PbZnLiNaSe4 in Pc / r2SCAN / me* 0.29 mₑ
Tb2BaS4 in Pnma, Ba vacancy (VBa), defect formation energy minimized over growth conditions / r2SCAN+rVV10 with HSE06 band edges / formation energy at the VBM for charge state +2 1.70 eV / formation energy at the VBM for charge state +1 2.88 eV / formation energy at the VBM for charge state 0 2.40 eV / formation energy at the VBM for charge state -2 3.60 eV
Pt3Te2 in R32 / HSE06 / lowest Γ-point phonon frequency excluding acoustic modes (imaginary reported as negative) 100.2 cm-1
KNF5 in C2/m / r2SCAN+rVV10 / stiffness coefficient c44 0.5 GPa / stiffness coefficient c55 5.2 GPa / stiffness coefficient c66 10.0 GPa / stiffness coefficient c15 0.7 GPa / stiffness coefficient c25 -0.4 GPa / stiffness coefficient c35 1.4 GPa
ordered Zr0.2Ti0.8Pd in P4/mmm / r2SCAN / cell volume per atom 16 Å3/atom
LiClO4·3H2O in P6_3mc / r2SCAN+rVV10 / upper limit of the energy barrier to polarisation reversal 298 meV per atom / polar well depth ΔE per atom (upper bound) 298 meV per atom / ideal polarisation reversal field (upper limit) 209 MV/cm / energy of the nonpolar reference structure relative to the polar phase 298 meV per atom
NaC9H7O7 in P-1 / r2SCAN+D3(BJ) (remark: doubtful) / me* 8.58 mₑ
KAlS2 in C2 / r2SCAN / me* 0.40 mₑ
Bi2WO6 in P42/mnm / r2SCAN shifted to the HSE06 gap / computed absorption onset relative to the band gap 0.36 eV / photon energy at which the direct absorption coefficient reaches 10 μm⁻¹ 2.94 eV / linear absorption coefficient (direct transitions, 589 nm) 0.00 per μm / photovoltaic efficiency limit of a 0.5 μm film from direct optical transitions 6.7 %
YSc3O6 in P21/m, Y vacancy / r2SCAN with HSE06 band edges (remark: further charges may be stable) / luminescence band width at 300 K for capture of an electron by the defect with charge -2 0.57 eV
NbON in P21/m / r2SCAN / E_f -1.9 eV/atom
Ti2Tb2O5S2 in I4/mmm, Tb vacancy (VTb), defect formation energy minimized over growth conditions / r2SCAN with HSE06 band edges (remark: further charges may be stable) / formation energy at the VBM for charge state +1 1.99 eV / formation energy at the VBM for charge state -1 3.96 eV / formation energy at the VBM for charge state -3 5.38 eV